Simulation summary

orthorhombic Pt3Sn2Bi (space group Cmcm) by r2SCAN meta-GGA => heat of formation -0.48 eV atom⁻¹
Ti5Al2C3 (space group R-3m), +2% biaxial strain in the (11-20) plane, other dimensions held by optB88-vdW => electronic DOS in a window of about ±0.2 eV centered on the Fermi energy 0.352 states/eV per atom
monoclinic AgAu4Sn (space group C2/m) by r2SCAN meta-GGA => NN Ag–Au separation 2.91 Å, NN Au–Sn separation 2.96 Å
cubic Ni2ZrAl (space group Fm-3m) by r2SCAN meta-GGA => small-sphere absorption in water over the 400–700 nm range 12 μm²/μm³, small-sphere absorption in water over the 700–1350 nm range 10 μm²/μm³
CrH2Cl6 (space group C2/c) by HSE06 hybrid DFT => calculated E_g 1.11 eV
monoclinic CeZrF7 (space group P21) by r²SCAN+U => magnetization M 0.11 μB per atom
Cmcm SrSn(010) on Aea2 Si2CN4(100) by r²SCAN+rVV10 (remark: this method failed a lab check: work of separation) => work of separation (WoS) 0.88 J m-2
rhombohedral SrMn(CO3)2 (space group R32) by r²SCAN+U (remark: without LO-TO splitting) => highest Γ-point phonon frequency 1438 1/cm
hexagonal Y3Mg3Pt2Au (space group P-62m) by r2SCAN meta-GGA => ρλ along the worst axis 27.6 ×10⁻¹⁶ Ω m²
tetragonal Y2Pt2O5 (space group P42/m) by r2SCAN meta-GGA => heat of formation -2.38 eV atom⁻¹
monoclinic Tl6SeBr2Cl2 (space group C2/m) by r²SCAN+rVV10 => convex hull distance ΔE_hull 48 meV per atom, atomisation energy per atom 2.90 eV atom⁻¹, calculated density 7.22 g/cm^3, formation enthalpy with spin-orbit coupling -0.785 eV atom⁻¹
triclinic C20H24Cl4N6Zn2 (space group P-1) by r²SCAN+rVV10 => NN H–C separation 1.08 Å, NN N–C separation 1.16 Å, NN N–Zn separation 2.05 Å, NN Zn–Cl separation 2.20 Å
monoclinic InIrO4 (space group P21/c) by r2SCAN meta-GGA => magnetization M 0.00 μB per atom
P4/mbm Mo3B2(201) on P21/m TiS3(001) by r²SCAN+rVV10 with HSE06 band edges (remark: this method failed a lab check: a barrier's change between two metals on one substrate) => Schottky barrier height for electrons 0.13 eV, Schottky barrier height for holes 0.96 eV
ScHfZr4 (space group Immm) by r2SCAN meta-GGA => optical dielectric constant (real part, 633 nm) 4.3, imaginary permittivity ε″ at 633 nm 23
O3-NaScO2 (10-14) by r2SCAN meta-GGA => valence band maximum below the vacuum level 5.00 eV
monoclinic HgTl2PbBr4 (space group C2/m), -1.5% isotropic strain within the (010) plane by r2SCAN meta-GGA => lowest zone-center optical phonon frequency (negative if imaginary) 18.51 1/cm, average electronic part of the relative permittivity 5.335, long-wavelength index of refraction (isotropic average) 2.310
triclinic Li2SrMnCl8 (space group P-1) by r²SCAN+U+rVV10 => volume 23.4 Å^3/atom
tetragonal BaMg2AgSi (space group I4mm) by r2SCAN meta-GGA => heat of formation -0.32 eV atom⁻¹
monoclinic YRu3P4 (space group P21/m) by r²SCAN+rVV10 => calculated density 7.06 g/cm^3, decomposition energy (negative if stable) 67 meV per atom, atomisation energy per atom 5.74 eV atom⁻¹, DOS(E_F) 0.28 per eV per atom
tetragonal Rh2CrSb (space group I4/mmm) by r2SCAN meta-GGA => magnetization M 0.00 μB per atom
monoclinic AlH2P3O10 (space group P21/c) by r2SCAN meta-GGA => bulk-to-shear modulus ratio 1.18, longitudinal sound velocity v_L 5.86 km s⁻¹, sound velocity v_T (shear mode) 3.69 km s⁻¹, mean acoustic wave velocity 4.06 km s⁻¹, T_D 543 K, κ_L,min 1.5 W m⁻¹ K⁻¹
Bi4Ge0.7Sn0.3Te7 (space group P-3m1), statistically disordered mixed crystal by r²SCAN+rVV10 => heat of formation -0.24 eV atom⁻¹
1L-InOBr/1L-TiNBr by r²SCAN+rVV10 => interface binding energy 9.66 meV/Å^2, interfacial distance 3.41 Å, interface dipole barrier -0.00309 eV